{"formula": "LiCuO2", "sg": "Fd-3m, No. 227", "xc": "r2SCAN+rVV10", "conventional cell volume [Å³]": 540.8, "number of formula units Z": 16, "volume per atom [Å³]": 8.450}
{"formula": "ordered Sn0.25Si0.75", "sg": "Fmm2, No. 42", "xc": "PET-OMAD-S (machine-learned potential)", "cell volume (16 atoms) [Å³]": 391.9}
{"formula": "Sc2TiTa2N5", "sg": "R-3m", "xc": "r2SCAN", "conventional cell volume (hexagonal axes) [Å³]": 316.5, "number of atoms in the cell": 30}
{"formula": "Sc6OsRu3Au2", "sg": "I4mm, No. 107", "xc": "r2SCAN+SOC", "unit cell volume [Å³]": 412.5, "number of formula units Z": 2, "volume per atom [Å³]": 17.19}
{"formula": "Cs2ZrCl6", "sg": "P-3m1, No. 164", "xc": "HSE12+SOC", "cell volume V [Å³]": 294.7, "number of atoms in the cell": 9}
{"formula": "Gd3GaC3", "sg": "Pmma, No. 51", "xc": "r2SCAN", "unit cell volume [Å³]": 256.8, "number of formula units Z": 2}
{"formula": "rock-salt ScSe", "xc": "HSE06", "unit cell volume [Å³]": 160.6, "number of atoms in the cell": 8, "volume per atom [Å³]": 20.08}
{"formula": "La2YPt2AgIn3", "sg": "Amm2, No. 38", "xc": "r2SCAN", "volume of the conventional unit cell (18 atoms) [Å³]": 427.5}